Simulation summary

| formula | symmetry | theory | result |
|---|---|---|---|
| Ti | Fm-3m | MACE-MPA-0 (machine-learned potential) | unit cell volume 69.56 Å³; number of atoms in the cell 4; volume per atom 17.39 Å³ |
| Co1 Ni1 Si4 | P4/nmm | PBEsol | volume of the unit cell (12 atoms) 152.9 Å³ |
| Ga1 O6 Sc3 | R-3 | PBEsol | unit cell volume (hexagonal axes, 30 atoms) 348.2 Å³ |
| C1 Cd3 Se1 | Pmmm | PBE | cell volume (5 atoms) 108.5 Å³ |
| Ag3 As1 Ca3 P2 | P3 | r2SCAN | unit cell volume (18 atoms) 367.1 Å³; volume per atom 20.39 Å³ |
| As2 Bi4 S3 | P-3m1 | r2SCAN+rVV10 | cell volume 237.4 Å³; number of atoms in the cell 9 |
| Co1 Ge4 Ni3 | R3 | MACE-MPA-0 (machine-learned potential) | unit cell volume (hexagonal axes) 306.1 Å³; number of formula units Z 3 |
| Al2 Nb1 Ru4 Ti1 | R-3m | PBEsol | unit cell volume (hexagonal axes, Z = 3) 336.5 Å³ |
| ordered LuTe0.5S0.5 | R-3m | HSE06 | cell volume (hexagonal axes, 12 atoms) 279.3 Å³ |
| ScInN2 | R-3m | PBE | cell volume V (hexagonal axes) 147.1 Å³; number of atoms in the cell 12 |
| Mn2 Ni3 Sb1 | P-3m1 | PBE | unit-cell volume (Z = 2) 160.9 Å³; volume per atom 13.41 Å³ |
| B1 Sc2 Si2 | Cmcm | r2SCAN | unit-cell volume 302.4 Å³; number of atoms in the cell 20; volume per atom 15.12 Å³ |